First-principles data

rhombohedral InCe3K4Se8 (No. 166) by r²SCAN+rVV10 => Fermi-level DOS projected onto Ce 5d orbitals (per eV per Ce atom) 0.034, Fermi-level DOS projected onto Ce 4f orbitals (per eV per Ce atom) 1.82, Fermi-level DOS projected onto In 5s orbitals (per eV per In atom) 0.11, Fermi-level DOS projected onto In 5p orbitals (per eV per In atom) 0.002, Fermi-level DOS projected onto Se 4p orbitals (per eV per Se atom) 0.008
tetragonal TaTiB4 (No. 119) by r2SCAN meta-GGA => Fermi-level DOS projected onto Ti 3d orbitals (per eV per Ti atom) 0.59, Fermi-level DOS projected onto Ta 5d orbitals (per eV per Ta atom) 0.38, Fermi-level DOS projected onto B 2p orbitals (per eV per B atom) 0.069
tetragonal CuPd3Ca2Ge4 (No. 115) by r2SCAN meta-GGA => Fermi-level DOS projected onto Ca 3d orbitals (per eV per Ca atom) 0.37, Fermi-level DOS projected onto Pd 4d orbitals (per eV per Pd atom) 0.27, Fermi-level DOS projected onto Cu 3d orbitals (per eV per Cu atom) 0.16, Fermi-level DOS projected onto Ge 4s orbitals (per eV per Ge atom) 0.060, Fermi-level DOS projected onto Ge 4p orbitals (per eV per Ge atom) 0.53
tetragonal BiSnSr4 (No. 123) by r2SCAN meta-GGA => Fermi-level DOS projected onto Sr 4d orbitals (per eV per Sr atom) 0.52, Fermi-level DOS projected onto Sn 5s orbitals (per eV per Sn atom) 0.035, Fermi-level DOS projected onto Sn 5p orbitals (per eV per Sn atom) 0.067, Fermi-level DOS projected onto Bi 6s orbitals (per eV per Bi atom) 0.025, Fermi-level DOS projected onto Bi 6p orbitals (per eV per Bi atom) 0.026
monoclinic InCu2Ge (No. 11) by r2SCAN meta-GGA => Fermi-level DOS projected onto Cu 3d orbitals (per eV per Cu atom) 0.097, Fermi-level DOS projected onto In 5s orbitals (per eV per In atom) 0.097, Fermi-level DOS projected onto In 5p orbitals (per eV per In atom) 0.29, Fermi-level DOS projected onto Ge 4s orbitals (per eV per Ge atom) 0.054, Fermi-level DOS projected onto Ge 4p orbitals (per eV per Ge atom) 0.45
trigonal V2IrSrO8 (No. 164) by r2SCAN meta-GGA => Fermi-level DOS projected onto Sr 4d orbitals (per eV per Sr atom) 0.021, Fermi-level DOS projected onto Ir 5d orbitals (per eV per Ir atom) 2.01, Fermi-level DOS projected onto V 3d orbitals (per eV per V atom) 0.13, Fermi-level DOS projected onto O 2p orbitals (per eV per O atom) 0.18
tetragonal InMgSr2 (No. 123) by r2SCAN meta-GGA => Fermi-level DOS projected onto Sr 4d orbitals (per eV per Sr atom) 0.39, Fermi-level DOS projected onto In 5s orbitals (per eV per In atom) 0.021, Fermi-level DOS projected onto In 5p orbitals (per eV per In atom) 0.65
L12 GaNi3 by r2SCAN meta-GGA => Fermi-level DOS projected onto Ni 3d orbitals (per eV per Ni atom) 0.55, Fermi-level DOS projected onto Ga 4s orbitals (per eV per Ga atom) 0.12, Fermi-level DOS projected onto Ga 4p orbitals (per eV per Ga atom) 0.14
monoclinic RhZr4Hf (No. 12) by r2SCAN meta-GGA => Fermi-level DOS projected onto Hf 5d orbitals (per eV per Hf atom) 0.65, Fermi-level DOS projected onto Zr 4d orbitals (per eV per Zr atom) 0.83, Fermi-level DOS projected onto Rh 4d orbitals (per eV per Rh atom) 0.32
tetragonal Sn3Pd12Ta (No. 123) by r2SCAN meta-GGA => Fermi-level DOS projected onto Ta 5d orbitals (per eV per Ta atom) 0.23, Fermi-level DOS projected onto Pd 4d orbitals (per eV per Pd atom) 0.10, Fermi-level DOS projected onto Sn 5s orbitals (per eV per Sn atom) 0.005, Fermi-level DOS projected onto Sn 5p orbitals (per eV per Sn atom) 0.27
Co3Ni7 (C2/m) by r2SCAN meta-GGA => Fermi-level DOS projected onto Co 3d orbitals (per eV per Co atom) 1.04, Fermi-level DOS projected onto Ni 3d orbitals (per eV per Ni atom) 0.70
tetragonal ordered MgIn0.5Ga4.5 (No. 123) by r2SCAN meta-GGA => Fermi-level DOS projected onto In 5s orbitals (per eV per In atom) 0.13, Fermi-level DOS projected onto In 5p orbitals (per eV per In atom) 0.20, Fermi-level DOS projected onto Ga 4s orbitals (per eV per Ga atom) 0.11, Fermi-level DOS projected onto Ga 4p orbitals (per eV per Ga atom) 0.27
tetragonal Ir5FeMg2Si2 (No. 127) by r2SCAN meta-GGA => Fermi-level DOS projected onto Fe 3d orbitals (per eV per Fe atom) 0.16, Fermi-level DOS projected onto Ir 5d orbitals (per eV per Ir atom) 0.29, Fermi-level DOS projected onto Si 3p orbitals (per eV per Si atom) 0.14
orthorhombic CoMn5V6 (No. 71) by r2SCAN meta-GGA => Fermi-level DOS projected onto V 3d orbitals (per eV per V atom) 0.48, Fermi-level DOS projected onto Mn 3d orbitals (per eV per Mn atom) 0.36, Fermi-level DOS projected onto Co 3d orbitals (per eV per Co atom) 0.36
tetragonal GaMg3Ca4 (No. 123) by r2SCAN meta-GGA => Fermi-level DOS projected onto Ca 3d orbitals (per eV per Ca atom) 0.63, Fermi-level DOS projected onto Ga 4s orbitals (per eV per Ga atom) 0.039, Fermi-level DOS projected onto Ga 4p orbitals (per eV per Ga atom) 0.55
orthorhombic ordered Ta1.5Nb0.5Os (No. 65) by r2SCAN meta-GGA => Fermi-level DOS projected onto Ta 5d orbitals (per eV per Ta atom) 0.25, Fermi-level DOS projected onto Nb 4d orbitals (per eV per Nb atom) 0.36, Fermi-level DOS projected onto Os 5d orbitals (per eV per Os atom) 0.17